Crystal	Theory	Remark	Result
a-Te39S32Si29	r²SCAN with HSE06's shift	a learned potential made the glass; this method failed a lab check: Tauc gap, between like materials	calculated Tauc band gap 1.382 eV
a-SiO2-Na2O-Li2O (molar ratio 76.5:12.3:11.1)	r²SCAN with HSE06's shift	a learned potential made the glass	calculated Tauc band gap 6.127 eV; real part of the refractive index at 633 nm 1.495